DFT results

TiCoCuGa (F-43m) was studied in r²SCAN, where its N_3d(E_F) of Ti in states/(eV·Ti atom) equals 0.74, its N_3d(E_F) of Co in states/(eV·Co atom) equals 0.38, its N_3d(E_F) of Cu in states/(eV·Cu atom) equals 0.17, its N_4s(E_F) of Ga in states/(eV·Ga atom) equals 0.010 and its N_4p(E_F) of Ga in states/(eV·Ga atom) equals 0.14. Within r²SCAN, CeCrOSe2 (C2/m) is found to have a plasma energy of 0.72 eV, a Fermi-surface rms average of v_F of 0.85 ×10⁵ m/s, a ρλ of 129 ×10⁻¹⁶ Ω m², a plasma frequency along the direction where it is lowest of 0.46 eV, an ω_p,max of 0.97 eV and a product of resistivity and electron mean free path along the most favourable axis of 82.7 ×10⁻¹⁶ Ω m². La5Pd5Cu2 (C2/m) was studied in r²SCAN, where its λ_dip (reflectance) equals 480 nm and its reflectance at the dip minimum equals 41 %. Y2IrTe (R3m) was studied in r2SCAN+rVV10, where its ρλ along the worst axis equals 32.4 ×10⁻¹⁶ Ω m².